AlGa2N3 (space group Cm) | GGA-PBE | conventional cell volume (Z = 4) 275.6 Å³ | volume per atom 11.49 Å³
Mg3InGaO6 (space group R3m, rhombohedral) | HSEsol | conventional cell volume (hexagonal axes, 33 atoms) 379.2 Å³
cubic CsCdBr3 | MACE-MPA-0 (machine-learned potential) | conventional cell volume 179.9 Å³ | number of atoms in the cell 5 | volume per atom 35.97 Å³
Cr3MoN2 (space group Imm2, orthorhombic) | GGA-PBE | conventional cell volume (12 atoms) 124.8 Å³